Calculated properties

Within r²SCAN, PtCd (space group P4/mmm) is found to have a shear modulus G of 53.8 GPa, a Young's modulus of 145 GPa, a ν of 0.35, a density of 15 g/cm3, a K of 159 GPa and a universal anisotropy index (5G_V/G$_{R}$ + K$_{V}$/K$_{R}$ − 6) of 0.63.
YSbSe$_{3}$ (space group #160) was studied in HSE, where its calculated E$_{g}$ equals 1.32 eV.
LTT Pr$_{2}$NiO$_{4}$ was studied in r²SCAN, where its Neel point ignoring 4f magnetism equals 243 K, its mean-field transition temperature T$_{MF}$ without 4f moments equals 536 K, its θ$_{CW}$ without 4f moments equals -493 K, its total magnon bandwidth W$_{mag}$ equals 157 meV and its max. magnon speed equals 66 km/s.
Mo4S2Se5Te (space group P3m1) was studied in r²SCAN+rVV10 (remark: without LO-TO splitting), where its highest optical phonon frequency at Γ equals 373 cm⁻¹.